Holes in LaY7O12 (C2/c, monoclinic) was studied in r2SCAN + spin-orbit coupling (remark: The holes are so heavy that they may hop rather than move in bands, which the calculation assumes), where its Seebeck coefficient at 600 K (doping 1e+18 per cm³) equals 806 μV/K, its Seebeck coefficient at 600 K (doping 1e+19 per cm³) equals 608 μV/K, its Seebeck coefficient at 600 K (doping 1e+20 per cm³) equals 410 μV/K and its Seebeck coefficient at 600 K (doping 1e+21 per cm³) equals 210 μV/K.
CuCoO3 (R-3) (at 300 K) was studied in r2SCAN+U, where its frequency below which heat is carried in 100 nm grains (50%) equals 142 cm-1 and its frequency below which heat is carried in 100 nm grains (90%) equals 267 cm-1.
Ca2AgRuO6 (R3) was studied in r2SCAN meta-GGA, where its mean phonon frequency (Ag) equals 148 cm-1, its mean phonon frequency (Ca) equals 207 cm-1, its mean phonon frequency (Ru) equals 234 cm-1 and its mean phonon frequency (O) equals 385 cm-1.
Within DFT (PBEsol), Nb3Au2 (I4/mmm, tetragonal) ((001) biaxial strain, ε = -2.4%) is found to have a lowest optical phonon at the zone centre (negative if imaginary) of 97.39 cm⁻¹.
Within HISS, NiB (Cmcm) is found to have a lowest optical phonon at the zone centre (negative if imaginary) of 205.4 cm⁻¹.
Rb2KRhH6 (Fm-3m, cubic) was studied in r2SCAN meta-GGA, where its field gradient Vzz (Rb) equals 0.00 ×10²¹ V/m², its field gradient Vzz (K) equals 0.00 ×10²¹ V/m², its field gradient Vzz (Rh) equals 0.00 ×10²¹ V/m², its field gradient Vzz (H) equals 1.14 ×10²¹ V/m², its field gradient's asymmetry (H) equals 0.00 and its quadrupole coupling size (H) equals 0.079 MHz.
Mg8Pd2Si (C2/m) was studied in r2SCAN meta-GGA, where its volume equals 19 Å³/atom.
Measurements on MgSe (halite type, Fm-3m) find a density of 4.27 g/cm³. MgSe (P42/mnm) was studied in r2SCAN meta-GGA, where its density equals 3.129 g/cm³, its mean distance to the nearest neighbour equals 2.555 Å, its lattice constant a equals 7.165 Å, its lattice constant c equals 4.270 Å and its mean distance from the Mg site to its 4 nearest neighbours equals 2.574 Å.